{"formula": "C2/m CuAl(001)/P-3m1 HfSe2(0001) stack", "xc": "r2SCAN+rVV10", "minimum distance across the interface d_min [Å]": 2.39, "interface dipole Δ [eV]": -0.59}
{"formula": "P4/mmm NbIr(100)/P-3m1 Ho2O2Se(01-11) stack", "xc": "r2SCAN+rVV10", "minimum distance across the interface d_min [Å]": 2.08, "interface dipole Δ [eV]": 1.14}
{"formula": "Pnma Pt2Ge3(100) on P63/mmc Mg(10-10)", "xc": "r2SCAN+rVV10", "minimum distance across the interface d_min [Å]": 2.53, "contact potential difference V_CPD [eV]": 1.09}
{"formula": "P3121 GeO2(10-10)/R-3 CaPdF6(01-12) stack", "xc": "r2SCAN+rVV10", "minimum distance across the interface d_min [Å]": 1.86}
{"formula": "P63/mmc Ru(0001) on C2/c ZnSiO3(100)", "xc": "r2SCAN+rVV10", "minimum distance across the interface d_min [Å]": 2.20}
{"formula": "P4/nmm BiOI(001)/P-43m Cu3NbSe4(100) stack", "xc": "r2SCAN+rVV10", "minimum distance across the interface d_min [Å]": 2.64}
{"formula": "Fm-3m ErSb(100)/Fm-3m HfO2(111) stack", "xc": "r2SCAN+rVV10", "minimum distance across the interface d_min [Å]": 2.18, "interface dipole Δ [eV]": 0.52}
{"formula": "P63/mmc Ti3Al(10-10)/Fm-3m CrN(100) stack", "xc": "r2SCAN+rVV10", "minimum distance across the interface d_min [Å]": 1.99}